DFT results

Compound, Space group, Functional, Result
Rb2YPuTe4, "P2/m, no. 10", r²SCAN+rVV10, VB1–VB2 splitting in the spin channel of the VBM 0.08 eV
Sr2InIrO6, "P2_1/c, no. 14", DFT-r2SCAN, VB1–VB2 splitting in the spin channel of the VBM 0.00 eV
Li4FeW2SbO12, P1, r²SCAN+U, VB1–VB2 splitting in the spin channel of the VBM 0.17 eV
Co2(AsO4)Cl, "P2_1/m, no. 11", r²SCAN+U, VB1–VB2 splitting in the spin channel of the VBM 0.00 eV
NaHfVSe4, "Cm, no. 8", r²SCAN+rVV10, VB1–VB2 splitting in the spin channel of the VBM 0.02 eV
Ca2CmO4, "Pbam, no. 55", DFT-r2SCAN, VB1–VB2 splitting in the spin channel of the VBM 0.00 eV
Rb2MgMnH6, "P-3m1, no. 164", DFT-r2SCAN, VB1–VB2 splitting in the spin channel of the VBM 0.38 eV
Li4Am(BO3)2, "P4_2/mnm, no. 136", DFT-r2SCAN, VB1–VB2 splitting in the spin channel of the VBM 0.00 eV
KV(CO3)2, "P-1, no. 2", r²SCAN+U, VB1–VB2 splitting in the spin channel of the VBM 0.02 eV
V2SbO6, P42nm, r²SCAN+U, VB1–VB2 splitting in the spin channel of the VBM 0.74 eV
Ag2SiF7, "C2/c, no. 15", r²SCAN+rVV10, VB1–VB2 splitting in the spin channel of the VBM 0.00 eV
La2FeSbO7, "Imma, no. 74", r²SCAN+U, VB1–VB2 splitting in the spin channel of the VBM 0.29 eV
Na2Li3FeO4, "Pnnm, no. 58", r²SCAN+U, VB1–VB2 splitting in the spin channel of the VBM 0.13 eV
Co2CrO5, C2/c, r²SCAN+U, VB1–VB2 splitting in the spin channel of the VBM 0.20 eV
Cs2NpSnS4, "P2/m, no. 10", r²SCAN+rVV10, VB1–VB2 splitting in the spin channel of the VBM 0.52 eV
GaV2O5, "C2/c, no. 15", r²SCAN+U, VB1–VB2 splitting in the spin channel of the VBM 0.29 eV
helvine (Be3Mn4Si3O12S), -, r²SCAN+U, VB1–VB2 splitting in the spin channel of the VBM 0.00 eV
Sr2YBiCu2O7, "Ima2, no. 46", DFT-r2SCAN, VB1–VB2 splitting in the spin channel of the VBM 0.00 eV
O3-type potassium chromite, -, r²SCAN+U, VB1–VB2 splitting in the spin channel of the VBM 0.22 eV
CsMnCl4, "C2/m, no. 12", r²SCAN+U+rVV10, VB1–VB2 splitting in the spin channel of the VBM 0.02 eV
C12H12CuN2O8, P-1, r²SCAN+rVV10, VB1–VB2 splitting in the spin channel of the VBM 0.80 eV; energy separation between the spin-up and spin-down valence-band maxima 0.34 eV
Ba3CeFe2O8, P-3m1, r²SCAN+U, VB1–VB2 splitting in the spin channel of the VBM 0.00 eV
AuAlCr4S8, "F-43m, no. 216", DFT-r2SCAN, VB1–VB2 splitting in the spin channel of the VBM 0.00 eV
sodium iron arsenide, "P4/nmm, no. 129", DFT-r2SCAN, VB1–VB2 splitting in the spin channel of the VBM 0.65 eV